Computed values

Al2 As1 Ga1 P2 in #119 by GFN1-xTB (tight binding) → conventional cell volume (Z = 2) 261.5 Å³, volume per atom 21.79 Å³
ordered ZrGe0.5Si1.5 in #20 by r2SCAN → volume of the unit cell 407.0 Å³, number of atoms in the cell 24
Al2 Co1 Ni2 in #139 by PBE → cell volume 116.4 Å³, number of formula units Z 2
face-centered cubic Cu by SCAN → unit-cell volume 45.05 Å³, number of atoms in the cell 4
As1 Cl4 Cu1 in #12 by r²SCAN+D3(BJ)-ATM → volume of the conventional unit cell 275.5 Å³, number of formula units Z 2
Ag3 Cs1 O4 Ti1 in #215 by r²SCAN+rVV10 → cell volume 182.0 Å³, number of atoms in the cell 9
Mn2 P1 in #140 by MACE-MPA-0 (machine-learned potential) → conventional cell volume (12 atoms) 131.2 Å³
BaPtTeS6 in P312 by r2SCAN → unit cell volume (9 atoms) 238.8 Å³
InS in Pnnm by vdW-DF3-opt1 (remark: doubtful: it relaxed to a cell whose proportions differ from the given one's by over 8%) → unit cell volume 186.5 Å³, number of formula units Z 4, volume per atom 23.31 Å³
Zr2Ag in Immm by PET-OMat-S (machine-learned potential) → conventional cell volume (6 atoms) 129.1 Å³
Co1 Ti2 Zr1 in #62 by r2SCAN → volume of the unit cell 271.4 Å³, number of formula units Z 4
KB2SbO6 in R-3 by HSE06 → unit-cell volume (hexagonal axes) 381.3 Å³, number of formula units Z 3
SnFBr in C2/m by rVV10 → conventional cell volume (Z = 4) 271.9 Å³
Ag1 Ba1 Ho1 Se3 in #63 by r²SCAN+rVV10 → unit cell volume 633.6 Å³, number of formula units Z 4
O3 Pb1 Se1 Ta1 in #38 by PBEsol → conventional cell volume (Z = 2) 238.3 Å³
Co7 W1 in #139 by PBEsol → volume of the unit cell (16 atoms) 172.5 Å³